DFT results

Rb2MnF4 (I4/mmm) | r²SCAN+U | ab-plane effective electron mass: 0.49 m₀ | m_e* along c: 0.52 m₀
CsHP2O6 (P-1) | DFT (r2SCAN) | electron mass 23° off the [011] direction: 0.52 m₀ | electron effective mass at 26° from the normal to the bc plane: 0.53 m₀ | electron mass 11° off the [11−1] direction: 0.55 m₀
C14H10O2 (P-1) | r²SCAN+rVV10 | m_e* at 16° from b: 9.7 m₀ | electron effective mass at 25° from the normal to the bc plane: 18 m₀ | electron mass 18° off the [10−1] direction: 29 m₀
Cr2La2SrO7 (I4/mmm) | r²SCAN+U | ab-plane effective electron mass: 0.82 m₀ | m_e* along c: 3.2 m₀
ScHBrCl (P-6m2) | r²SCAN+rVV10 | ab-plane effective electron mass: 3.1 m₀ | m_e* along c: 36 m₀
Zn3Al4Cr2O12 (C2/m) | r²SCAN+U | m_e* at 5° from the ab-plane normal: 1.3 m₀ | m_e* at 5° from a: 2.1 m₀ | electron effective mass along b: 2.8 m₀
InTl2SbBr6 (R3) | r²SCAN+rVV10 | ab-plane effective electron mass: 1.7 m₀ | m_e* along c: 0.89 m₀
RhNpRuO6 (P-31c) | DFT (r2SCAN) | ab-plane effective electron mass: 8.3 m₀ | m_e* along c: 3.5 m₀
RbReO4 (I41/a) | DFT (r2SCAN) | ab-plane effective electron mass: 2.6 m₀ | m_e* along c: 6.6 m₀
DyTbRb2S4 (P2/m) | r²SCAN+rVV10 | m_e* at 2° from the ab-plane normal: 0.68 m₀ | electron effective mass perpendicular to that direction: 0.49 m₀
SrZnGe2O6 (C2/c) | DFT (r2SCAN) | electron m* at 4° relative to the c axis: 0.34 m₀ | electron effective mass perpendicular to that direction: 0.42 m₀
C12H14BrCuN2 (P-1) | r²SCAN+rVV10 | electron mass 22° off the [11−1] direction: 2.6 m₀ | electron mass 19° off the [1−10] direction: 4.4 m₀ | electron mass 12° off the [101] direction: 6.8 m₀